| Formula | Space group | Method | Volume of the conventional unit cell (Z = 1) [Å³] |
|---|---|---|---|
| InBN2 | P3m1 | r²SCAN+rVV10 | 41.97 |